Computed values

Within r2SCAN with HSE06 band edges, interstitial Ga in scandium gallium oxide (Sc₃GaO₆) (No. 148) (in the growth that favours it most) (remark: further charges may be stable) is found to have a formation energy with Fermi level at valence band top (charge +3) of -6.33 eV, a formation energy with Fermi level at valence band top (charge +2) of -2.06 eV and a formation energy with Fermi level at valence band top (charge +1) of 1.21 eV.

Within DFT (PBEsol), RuIr8 (I4/mmm) is found to have a volume of 14.0 Å³ per atom.

Within r2SCAN shifted to the HSE06 gap, Li2TaNbS4 (P-6m2) is found to have a theoretical onset above band gap of 0.75 eV, an onset of direct absorption at 10 per μm of 2.04 eV, a direct absorption at 589 nm of 16 per μm and an efficiency of an ideal solar cell 0.5 μm thick by direct absorption of 13.2 %.

A substitutional S impurity at the Te site in Cu₂ZnGeTe₄ (No. 82) (1 in 16) was studied in vdW-DF-C09 (remark: doubtful: it includes the strain energy of another functional's geometry), where its substitution energy equals -0.82 eV.

Within HSE06 hybrid DFT, strontium magnesium sulfide (Sr₄MgS₅) (No. 139) is found to have a theoretical band gap of 3.25 eV.

calcium nickel germanide (Ca₄Ni₄Ge₃) (No. 63) was studied in r2SCAN meta-GGA (remark: metallic, and in good metals electrons carry most of the heat), where its bulk over shear modulus equals 2.23, its longitudinal sound speed equals 4.97 km/s, its transverse sound speed equals 2.64 km/s, its mean sound speed equals 2.95 km/s, its Debye temperature equals 327 K and its minimum lattice thermal conductivity equals 0.79 W/(m K).

intermetallic Ag₅Zn₄Sn (No. 123) was studied in r2SCAN meta-GGA, where its reflectance (450 nm) equals 73 %, its reflectance (550 nm) equals 75 %, its reflectance (633 nm) equals 80 % and its reflectance (650 nm) equals 82 %.

potassium lithium silver fluoride (KLiAgF₆) (No. 5) was studied in r2SCAN + SOC, where its orbital moments (spins along [1 0 −0.64], Ag) equals 0.004 μB and its orbital moments (spins along b, Ag) equals 0.067 μB.

Within r2SCAN+U and HSE06, MgV3O6 (P1) is found to have a highest polar longitudinal frequency of 776 cm-1.

Within a dielectric-dependent hybrid + SOC, BaTiO3/K0.5Ag0.5SbO3 on SrTiO3(001) is found to have a hole barrier from the first layer into the second of -0.104 eV, a theoretical first layer's gap of 3.203 eV and a theoretical second layer's gap of 1.165 eV.

Within r2SCAN meta-GGA, sodium aluminum hexahydride (No. 14) is found to have a rms displacement at 298 K (H, a) of 0.178 Å, a rms displacement at 298 K (H, b) of 0.178 Å and a rms displacement at 298 K (H, c) of 0.182 Å.

Within r2SCAN meta-GGA, calcium thulium bismuth oxide (Ca₂TmBiO₆) (No. 146) is found to have a hole mass (in the ab plane) of 5.7 m_e and a hole mass (along c) of 6.4 m_e.

intermetallic Ba₄Pt₂AuZn (No. 187) (+1.6% biaxial strain in the (11-20) plane) was studied in HSE06 hybrid DFT, where its volume equals 40.7 Å³ per atom.

Within EAM (force field), intermetallic Pt₃AgAu (No. 8) is found to have a bulk modulus of 205 GPa.

Within DFT (PBEsol), the (11-20) surface of Cs2SnHgBr6 (R-3) (12.0 Å film) is found to have a surface ionization energy of 5.49 eV.

Within r2SCAN meta-GGA, intermetallic FePd₂ (No. 71) is found to have a log moment slope with log volume of 0.26 and a hydrostatic bulk modulus of 169 GPa.

barium zinc antimonide (Ba₃Zn₂Sb₄) (No. 12) was studied in r2SCAN+rVV10, where its field gradient Vzz (Zn) equals -1.35 ×10²¹ V/m², its field gradient's asymmetry (Zn) equals 0.44, its quadrupole coupling size (Zn) equals 3.97 MHz and its highest NQR line (Zn) equals 1.15 MHz.

Within r2SCAN+rVV10, a-Te₀.₈₆Ag₀.₁₄ (remark: a learned potential made the glass) is found to have a harmonic heat capacity (100 K) of 0.174 J/(g K), a harmonic heat capacity (150 K) of 0.187 J/(g K), a harmonic heat capacity (200 K) of 0.192 J/(g K), a harmonic heat capacity (250 K) of 0.195 J/(g K), a harmonic heat capacity (300 K) of 0.196 J/(g K) and a harmonic heat capacity (400 K) of 0.198 J/(g K).

Within r2SCAN+rVV10, rubidium copper gold sulfide (Rb₂CuAuS₂) (No. 12) is found to have a quadrupole coupling size (Cu) of 43.7 MHz, a highest NQR line (Cu) of 22.2 MHz, a field gradient Vzz (S) of 9.04 ×10²¹ V/m², a field gradient's asymmetry (S) of 0.84, a quadrupole coupling size (S) of 15.2 MHz and a highest NQR line (S) of 8.44 MHz.

Within r2SCAN+rVV10 with HSE06 band edges, a Pt interstitial in indium phosphide (in the growth that favours it most) (remark: further charges may be stable) is found to have a formation energy with Fermi level in mid gap of 2.79 eV.

LaCsSeTe (No. 160) was studied in DFT (PBEsol), where its energy of formation equals -1.62 eV per atom.

intermetallic CaNi₂In₅ (No. 71) was studied in r2SCAN meta-GGA, where its energy of formation equals -0.28 eV per atom.

Mobile electrons in perovskite barium zirconium sulfide (No. 62) was studied in r2SCAN + SOC, where its Seebeck coefficient at 300 K (doping 1e+18 per cm³) equals -489 μV/K, its Seebeck coefficient at 300 K (doping 1e+19 per cm³) equals -308 μV/K, its Seebeck coefficient at 300 K (doping 1e+20 per cm³) equals -167 μV/K and its Seebeck coefficient at 300 K (doping 1e+21 per cm³) equals -44 μV/K.

Within r2SCAN+rVV10, barium strontium arsenide (BaSr₂As) (No. 160) is found to have a nearest neighbours (Sr–As) of 3.07 Å and a nearest neighbours (Ba–Sr) of 4.51 Å.